Calculated properties

formula, space group, theory, result
Ba2AgZn3Bi4, No. 115, r2SCAN+rVV10, Ba 5p orbital occupancy per atom 6.0; occupied Ba 5p band center relative to the Fermi level -14.54 eV; Ag 4d orbital occupancy per atom 9.9; occupied Ag 4d band center relative to the Fermi level -5.12 eV; Zn 3d orbital occupancy per atom 10; occupied Zn 3d band center relative to the Fermi level -7.88 eV
BiCoPdO6, No. 163, r2SCAN+U, Bi 6s orbital occupancy per atom 1.2; occupied Bi 6s band center relative to the Fermi level -9.40 eV; Bi 6p orbital occupancy per atom 1.1; occupied Bi 6p band center relative to the Fermi level -4.86 eV; Co 3d orbital occupancy per atom 7.1; occupied Co 3d band center relative to the Fermi level -2.39 eV
MnRh4Ga3, No. 166, r2SCAN, Mn 3d orbital occupancy per atom 5.5; occupied Mn 3d band center relative to the Fermi level -2.99 eV; Rh 4d orbital occupancy per atom 8.4; occupied Rh 4d band center relative to the Fermi level -2.90 eV; Ga 4s orbital occupancy per atom 1.0; occupied Ga 4s band center relative to the Fermi level -7.82 eV
K3NbO3S, No. 11, r2SCAN, S 3p orbital occupancy per atom 5.0; band center ε_3p − E_VBM of occupied S states -0.65 eV
Zr5NbMn6, No. 71, r2SCAN, Zr 4d orbital occupancy per atom 3.2; occupied Zr 4d band center relative to the Fermi level -1.82 eV; Nb 4d orbital occupancy per atom 4.6; occupied Nb 4d band center relative to the Fermi level -2.17 eV; Mn 3d orbital occupancy per atom 5.6; occupied Mn 3d band center relative to the Fermi level -2.77 eV
TlCu2MoCl8, P-1, r2SCAN+U+rVV10, Cl 3p orbital occupancy per atom 5.4; band center ε_3p − E_VBM of occupied Cl states -3.22 eV
ZnInGaTe2S2, No. 5, r2SCAN+rVV10, Zn 3d orbital occupancy per atom 10; band center ε_3d − E_VBM of occupied Zn states -6.83 eV; In 5s orbital occupancy per atom 1.0; band center ε_5s − E_VBM of occupied In states -6.23 eV; In 5p orbital occupancy per atom 1.6; Ga 4s orbital occupancy per atom 1.0
Pt12In3Sb, No. 123, r2SCAN, Pt 5d orbital occupancy per atom 9.0; occupied Pt 5d band center relative to the Fermi level -3.22 eV; In 5s orbital occupancy per atom 1.2; occupied In 5s band center relative to the Fermi level -6.32 eV; In 5p orbital occupancy per atom 2.0; occupied In 5p band center relative to the Fermi level -4.76 eV